Calculated properties

RuTi2LaO6 in Cm / DFT (PBEsol) / unit cell volume: 235.8 Å³ / number of atoms in the cell: 20
YNbO4 (yttrium niobate) in P21/c / SevenNet-l3i5 (machine-learned potential) / unit-cell volume (12 atoms): 163.4 Å³
TaScC in R-3m / DFT (r2SCAN) / volume of the unit cell (hexagonal axes): 274.7 Å³ / number of formula units Z: 6
Lu2Te3 (lutetium(III) telluride) in Fddd / r²SCAN+rVV10 / cell volume V: 2601 Å³ / number of atoms in the cell: 80 / volume per atom: 32.51 Å³
YbCN3H3 in P63/m / DFT (PBE) / unit cell volume: 167.7 Å³ / number of atoms in the cell: 16
Ti3Hf5N8 in C2/m / DFT (PBEsol) / unit cell volume: 340.6 Å³ / number of formula units Z: 2
VSrB4 in P6/mmm / SOGGA / volume of the conventional unit cell: 60.62 Å³ / number of formula units Z: 1
La4In5S13 in Pbam / r²SCAN+D4 / volume of the unit cell: 1034 Å³ / number of atoms in the cell: 44 / volume per atom: 23.50 Å³
LiCaGe2 in Pnma / DFT (r2SCAN) / unit cell volume: 335.8 Å³ / number of atoms in the cell: 16
AgScTe2 in P-4m2 / rev-vdW-DF2 / unit cell volume (4 atoms): 124.0 Å³
SnGe4C in C2 / DFT (PBEsol) / cell volume: 447.4 Å³ / number of atoms in the cell: 24 / volume per atom: 18.64 Å³
Fe2GeO in Cmmm / DFT (PBE) / cell volume: 100.3 Å³ / number of formula units Z: 2